{"formula": "alpha-SnO", "sg": "P4/nmm, no. 129", "case": "two-dimensional crystal, thickness of 2 layers", "xc": "r2SCAN+D3(BJ)", "cleavage energy [J/m2]": 0.49}
{"formula": "monoclinic TaScS4", "sg": "P2/m, no. 10", "case": "two-dimensional crystal, thickness 1 layer", "xc": "vdW-DF", "cleavage energy [J/m2]": 0.34}
{"formula": "Bi3Sb3S2Te7", "sg": "P1", "case": "sheet, 2 layers", "xc": "HSE06+D3", "cleavage energy [J/m2]": 0.24}
{"formula": "monoclinic TaHf2Se6", "sg": "C2/m, no. 12", "case": "two-dimensional crystal, thickness 1 layer", "xc": "rev-vdW-DF2", "cleavage energy [J/m2]": 0.33}